Calculated properties

## orthorhombic BaLa<sub>3</sub>Se<sub>4</sub> (Cmmm, orthorhombic)
r2SCAN+rVV10 results
energy above the convex hull: 38 meV/atom
cohesive energy E<sub>c</sub>: 5.48 eV per atom
total density of states (TDOS) at E<sub>F</sub>: 0.48 per eV per atom
unrenormalised electronic heat capacity coefficient: 9.04 mJ/(mol K²)
ρ<sub>calc</sub>: 6.09 g/cm^3

## tetragonal YCoGeH (P4/nmm, tetragonal)
r²SCAN results
energy above the convex hull: 0.0 meV/atom
cohesive energy E<sub>c</sub>: 4.44 eV per atom
total density of states (TDOS) at E<sub>F</sub>: 0.34 per eV per atom
unrenormalised electronic heat capacity coefficient: 3.24 mJ/(mol K²)
ρ<sub>calc</sub>: 6.57 g/cm^3